DFT results

Crystal, Symmetry, System, Theory, Remark, Result
B2 NiMn, Pm-3m, +4.5% strain applied along the [001] axis, DFT-HSE06, -, minimum optical phonon frequency ω_min at the Γ point (imaginary modes negative) 246.8 1/cm
molybdenum dioxide, P42/mnm, in the VO2 lattice, DFT-PBEsol, -, minimum optical phonon frequency ω_min at the Γ point (imaginary modes negative) -332.2 1/cm
BaSr2CaSe4, P2/m, "ε = -3% along [100], all other strain components zero", DFT-PBEsol, -, minimum optical phonon frequency ω_min at the Γ point (imaginary modes negative) 59.74 1/cm
beta1-Cu3Al, Fm-3m, +2% strain applied along the [001] axis, PET-OMAD-S (machine-learned potential), -, minimum optical phonon frequency ω_min at the Γ point (imaginary modes negative) 150.9 1/cm
Ca2AgCuP2, P-6m2, -, PET-MAD-S 1.6 (machine-learned potential), -, minimum optical phonon frequency ω_min at the Γ point (imaginary modes negative) 75.87 1/cm
Co2Ag3Ru3, Amm2, -, MACE-MPA-0 (machine-learned potential), doubtful: it relaxed to a cell whose proportions differ from the given one's by over 8%, minimum optical phonon frequency ω_min at the Γ point (imaginary modes negative) 56.02 1/cm
BaMg2SeS2, Immm, -, DFT-PBEsol, -, minimum optical phonon frequency ω_min at the Γ point (imaginary modes negative) 48.88 1/cm; one-third of the trace of the high-frequency dielectric tensor 5.541; direction-averaged n(0) 2.354
HfMoGe, Pnma, -, DFT-r2SCAN, -, minimum optical phonon frequency ω_min at the Γ point (imaginary modes negative) 85.34 1/cm
Nb5W, C2/m, -, DFT-PBEsol, -, minimum optical phonon frequency ω_min at the Γ point (imaginary modes negative) 117.2 1/cm
In3AlP4, R3m, -, DFT-r2SCAN, -, minimum optical phonon frequency ω_min at the Γ point (imaginary modes negative) 47.30 1/cm
MgZn2CdTe4, Pm, -, DFT-r2SCAN, -, minimum optical phonon frequency ω_min at the Γ point (imaginary modes negative) 38.42 1/cm
Ca2Bi2O7, P-1, -, DFT-r2SCAN, -, minimum optical phonon frequency ω_min at the Γ point (imaginary modes negative) 40.87 1/cm; one-third of the trace of the high-frequency dielectric tensor 4.242; direction-averaged n(0) 2.060
Ba4CaTe5, R-3m, -, DFT-PBEsol, -, minimum optical phonon frequency ω_min at the Γ point (imaginary modes negative) 35.97 1/cm; one-third of the trace of the high-frequency dielectric tensor 6.451; orientation-averaged phonon thermal conductivity at 300 K 3.406 W/m-K; lattice thermal conductivity κ_⊥ (normal to c) at 300 K 3.365 W/m-K; c-axis phonon thermal conductivity κ_ph at T = 300 K 3.486 W/m-K; average lattice thermal conductivity of the isotopically pure crystal at 300 K 3.461 W/m-K
ScV2N, Cmmm, -, PET-MAD-S 1.6 (machine-learned potential), -, minimum optical phonon frequency ω_min at the Γ point (imaginary modes negative) 169.5 1/cm
SrCaAuAg, F-43m, -, HISS, -, minimum optical phonon frequency ω_min at the Γ point (imaginary modes negative) 43.49 1/cm
B2AsN, P-4m2, -, DFT-HSE06, -, minimum optical phonon frequency ω_min at the Γ point (imaginary modes negative) 333.4 1/cm
GaSeF, P21/m, -, r2SCAN+D3(BJ), -, minimum optical phonon frequency ω_min at the Γ point (imaginary modes negative) 59.76 1/cm
CdZn4Se5, I-4m2, in the MgZn4Se5 lattice, DFT-HSE06, -, minimum optical phonon frequency ω_min at the Γ point (imaginary modes negative) 42.50 1/cm
MnFe2Ni, P4/mmm, under 2.5 GPa pressure, DFT-r2SCAN, -, minimum optical phonon frequency ω_min at the Γ point (imaginary modes negative) 184.4 1/cm
TaCu2Al3, P4/mmm, -, PET-OMat-S (machine-learned potential), -, minimum optical phonon frequency ω_min at the Γ point (imaginary modes negative) 80.91 1/cm
AgCuCdSiSe4, I-4, -, DFT-PBEsol, -, minimum optical phonon frequency ω_min at the Γ point (imaginary modes negative) 32.55 1/cm
Pd2In3, P-3m1, -1% strain applied along the [11-20] axis, HISS, -, minimum optical phonon frequency ω_min at the Γ point (imaginary modes negative) 90.29 1/cm
La2InGe, P4/mmm, -, DFT-PBEsol, -, minimum optical phonon frequency ω_min at the Γ point (imaginary modes negative) 65.92 1/cm
MgCd3S3Se, P3m1, under 4 GPa pressure, DFT-PBEsol, -, minimum optical phonon frequency ω_min at the Γ point (imaginary modes negative) 25.62 1/cm
Cs2KCuF6, Fm-3m, -2.4% biaxial strain in the (111) plane, DFT-HSE06, -, minimum optical phonon frequency ω_min at the Γ point (imaginary modes negative) 62.33 1/cm
PoSe2, C2/m, -, HSE06+D3, doubtful: the cell's symmetry or starting geometry may have kept it from a lower structure, minimum optical phonon frequency ω_min at the Γ point (imaginary modes negative) -26.10 1/cm
Ti2As, I4/mmm, -, HISS, -, minimum optical phonon frequency ω_min at the Γ point (imaginary modes negative) 124.3 1/cm
δ′-niobium nitride, -, +0.8% strain applied along the [0001] axis, DFT (LDA), -, minimum optical phonon frequency ω_min at the Γ point (imaginary modes negative) 185.9 1/cm
InGaS2, P21/m, "(010)-plane biaxial strain: +2.4%, cell clamped out of plane", MACE-MPA-0 (machine-learned potential), -, minimum optical phonon frequency ω_min at the Γ point (imaginary modes negative) 22.67 1/cm
Ca2InSbO6, C2/m, +1.6% biaxial strain parallel to (100), DFT-r2SCAN, -, minimum optical phonon frequency ω_min at the Γ point (imaginary modes negative) 52.13 1/cm; one-third of the trace of the high-frequency dielectric tensor 3.911; direction-averaged n(0) 1.978
strontium diazenide, C2/c, -, DFT-HSE06, -, minimum optical phonon frequency ω_min at the Γ point (imaginary modes negative) 107.3 1/cm
H2AlBr5, P1, -, HSE06+D3, -, minimum optical phonon frequency ω_min at the Γ point (imaginary modes negative) 22.83 1/cm